First-principles data

| compound | symmetry | case | theory | remark | formation energy (EF = Eg/2) [eV] |
|---|---|---|---|---|---|
| skutterudite Co₂Ge₃Te₃ | - | Sb replacing Te, 18f (0.05, 0.6, 0.6), growth conditions giving the lowest defect formation energy | r2SCAN with HSE06 band edges | further charges may be stable | 0.09 |
| calcium zinc oxysulfide | P6₃mc | La replacing Ca, growth conditions giving the lowest defect formation energy | r2SCAN with HSE06 band edges | further charges may be stable | -0.01 |
| ordered In₀.₇₅Al₀.₂₅N | Cm | interstitial H, growth conditions giving the lowest defect formation energy | r2SCAN with HSE06 band edges | - | 0.49 |
| Mg₂CdSeS₂ | Cmc2₁ | interstitial H, growth conditions giving the lowest defect formation energy | r2SCAN+rVV10 with HSE06 band edges | - | 1.72 |
| Cu₂MoSe₄ | P4̄2m | Ta replacing Mo, growth conditions giving the lowest defect formation energy | r2SCAN+rVV10 with HSE06 band edges | - | 0.40 |
| SrMg2As2 | P-3m1 | C on As's site, in the growth that favours it most | r2SCAN+rVV10 with HSE06 band edges | further charges may be stable | 1.85 |
| Cu2Ga2Te3S | C2 | F on S's site, in the growth that favours it most | r2SCAN+rVV10 with HSE06 band edges | - | 1.88 |
| BaMg₂Sb₂ | P3̄m1 | Ba self-interstitial, growth conditions giving the lowest defect formation energy | r2SCAN+rVV10 with HSE06 band edges | further charges may be stable | 1.63 |
| Ge₂S₃ | Pnma | Ge vacancy, 4c position, (x, y, z) = (0.05, 0.25, 0.16), growth chemical potentials minimizing the defect's E_form | r2SCAN+rVV10 with HSE06 band edges | further charges may be stable | 1.84 |
| KDyS₂ | R3̄m | K vacancy, growth conditions giving the lowest defect formation energy | r2SCAN+rVV10 with HSE06 band edges | - | 0.16 |
| hexagonal gallium(III) sulfide | - | Ni replacing Ga, 6a (0.02, 0.36, 0.66), allowed μi giving the lowest defect ΔHf | r2SCAN with HSE06 band edges | - | 0.56 |
| Hg₂(AsO₄)F | C2/c | Si replacing As, Δμ from equilibrium with the host's decomposition products | r2SCAN with HSE06 band edges | further charges may be stable | 2.24 |